Calculated properties

Calculations on cubic LaOs<sub>4</sub>Sb<sub>12</sub> (Im-3) with AM05 yield a unit cell volume of 803.8 Å³, a number of formula units Z of 2 and a volume per atom of 23.64 Å³.
Calculations on anatase HfO<sub>2</sub> (I4<sub>1</sub>/amd) with SCAN yield a volume of the conventional unit cell (12 atoms) of 164.0 Å³.
Calculations on trigonal Ti<sub>3</sub>Pt<sub>3</sub>Ge<sub>2</sub>Si (P3m1) with DFT-PBEsol yield a volume of the conventional unit cell (Z = 1) of 153.5 Å³.
Calculations on cubic NbFeAs (F-43m) with DFT-r2SCAN yield a unit cell volume of 181.7 Å³ and a number of atoms in the cell of 12.
With PET-OMat-S (machine-learned potential), we obtain for orthorhombic In<sub>2</sub>BSb<sub>3</sub> (Imm2) a cell volume of 353.2 Å³, a number of atoms in the cell of 12 and a volume per atom of 29.43 Å³.
With DFT-PBE, we obtain for orthorhombic Fe<sub>4</sub>CoNi (Amm2) a conventional cell volume (Z = 2) of 139.3 Å³ and a volume per atom of 11.61 Å³.
Calculations on monoclinic Mo<sub>4</sub>W<sub>5</sub> (C2/m) with DFT-r2SCAN yield a unit cell volume of 285.2 Å³ and a number of formula units Z of 2.
With DFT-r2SCAN, we obtain for tetragonal LiLaPdGe<sub>2</sub> (I-4m2) a conventional cell volume (10 atoms) of 193.6 Å³ and a volume per atom of 19.36 Å³.
Calculations on CuPdO2 (Pmna) with r2SCAN+U yield a cell volume of 92.80 Å³, a number of atoms in the cell of 8 and a volume per atom of 11.60 Å³.
Calculations on rhombohedral La<sub>2</sub>Rh<sub>3</sub>Zn (R-3m) with DFT-r2SCAN yield a conventional cell volume (hexagonal axes) of 340.4 Å³ and a number of atoms in the cell of 18.
With DFT-r2SCAN, we obtain for Ga5NP3As (Imm2) a unit-cell volume of 372.6 Å³ and a number of atoms in the cell of 20.
With SevenNet-0 (machine-learned potential), we obtain for rhombohedral CdOsCl<sub>6</sub> (R-3) a volume of the unit cell (hexagonal axes, 24 atoms) of 583.8 Å³.
With PET-MAD-S 1.6 (machine-learned potential), we obtain for TaN (P-62m) a unit cell volume of 68.71 Å³ and a number of atoms in the cell of 6.
Calculations on hexagonal ZrNbRuC (P6<sub>3</sub>mc) with DFT-r2SCAN yield a cell volume V of 117.0 Å³, a number of formula units Z of 2 and a volume per atom of 14.62 Å³.
With r2SCAN+rVV10, we obtain for rhombohedral AgSbSe<sub>2</sub> (R-3m) a conventional cell volume (hexagonal axes) of 281.0 Å³, a number of formula units Z of 3 and a volume per atom of 23.42 Å³.
Calculations on Li2TeI6 (P-31m) with DFT (LDA) yield a volume of the unit cell of 288.3 Å³ and a number of atoms in the cell of 9.